With G0W0 from r2SCAN, we obtain for Sr3K2I8 (C2/m, #12) a minimum direct band gap Eg (G0W0 on r2SCAN) of 6.73 eV and an Eg,dir − Eg (G0W0 on r2SCAN) of 0.04 eV.
Calculations on SnY3C (Pm-3m, #221) with r2SCAN yield a shear modulus G of 67.7 GPa, an E of 161 GPa, a Poisson's ratio ν of 0.19, a theoretical density of 5.66 g/cm³, a bulk modulus (K) of 86.9 GPa and an A^U of 0.05.
Calculations on CrY2SbO7 (Imma, #74) (at 600 K) with r2SCAN+U yield a percentage ratio of third-order to harmonic forces under classical thermal sampling of 18, a Γ_4ph as a percentage of Γ_total for heat-carrying phonons of 20 and a percentage of lattice thermal conductivity from wave-like tunnelling of 34.
With r2SCAN, we obtain for RhPd3Bi2O8 (P-1, #2) an optical absorption per unit volume of a small spherical particle in water between 400 and 700 nm of 8.1 μm²/μm³ and an optical absorption per unit volume of a small spherical particle in water between 700 and 1350 nm of 6.8 μm²/μm³.
Calculations on a Cl-on-S substitution in rocksalt CaS (Fm-3m, #225) with HSE06 yield a charge-state transition level (1+/0) referenced to the VBM of 3.37 eV and a charge-state transition level (1+/0) under the CBM of 0.05 eV.
Calculations on PaHgSrBr6 (P-31c, #163) with r2SCAN+rVV10 yield an energy above the hull (EAH) of 103 meV atom⁻¹, a cohesive energy of 3.69 eV atom⁻¹, a theoretical density of 4.56 g/cm³ and an E_form (SOC) of -1.629 eV atom⁻¹.
With r2SCAN, we obtain for Ga2Pt2Rh (P-3m1, #164) a shear modulus G of 64.7 GPa, an E of 174 GPa, a Poisson's ratio ν of 0.34, a theoretical density of 13.6 g/cm³, a bulk modulus (K) of 186 GPa and an A^U of 0.06.
Calculations on Rh8Sc (I4/mmm, #139) with r2SCAN yield an imaginary part of the interband dielectric function at 3 eV of 17 and an imaginary part of the interband dielectric function at 5 eV of 6.3.